## SnSiGe2 (No. 25)
GGA-PBEsol results
unit-cell volume (8 atoms): 198.5 Å³

## HfNb2Te4Se2 (P3m1)
r²SCAN+rVV10 results
unit-cell volume: 250.0 Å³
number of atoms in the cell: 9

## Zr3S4 (No. 221)
r²SCAN+rVV10 results
volume of the conventional unit cell (7 atoms): 137.3 Å³

## Al2Lu3Y3N (No. 42)
r²SCAN results
conventional cell volume: 842.1 Å³
number of formula units Z: 4

## orthorhombic CoTe2
r²SCAN results
volume of the conventional unit cell: 134.2 Å³
number of formula units Z: 2

## hexagonal Y2O3 (No. 164)
r²SCAN results
volume of the unit cell: 67.71 Å³
number of atoms in the cell: 5
volume per atom: 13.54 Å³

## Sc3InN2As2 (No. 156)
PET-MAD-S 1.6 (machine-learned potential) results
unit cell volume: 164.2 Å³
number of atoms in the cell: 8
volume per atom: 20.53 Å³

## ReNbSe2Te2 (No. 187)
rev-vdW-DF2 results
conventional cell volume: 141.1 Å³
number of atoms in the cell: 6

## Na2Sn2O3 (R-3m)
GGA-PBE results
unit-cell volume (hexagonal axes, Z = 3): 395.0 Å³

## AlCu (No. 221)
DFT-LDA results
volume of the unit cell (Z = 1): 25.09 Å³

## La2AsTe (P4/mmm)
WC results
volume of the conventional unit cell: 122.6 Å³
number of formula units Z: 1

## Ba2ZnSb2 (Ibam)
HSE results
unit cell volume: 722.4 Å³
number of formula units Z: 4

## Hf3Y4N8 (No. 213)
HSE results
conventional cell volume (Z = 4): 840.0 Å³

## PtLiH (No. 123)
BEEF-vdW results
unit cell volume: 31.22 Å³
number of atoms in the cell: 3
volume per atom: 10.41 Å³

## InLa2 (No. 62)
SevenNet-0 (machine-learned potential) results
unit cell volume (Z = 4): 393.7 Å³

## Zn4SeSTe2 (No. 42)
GGA-PBEsol results
unit cell volume: 775.0 Å³
number of formula units Z: 4
volume per atom: 24.22 Å³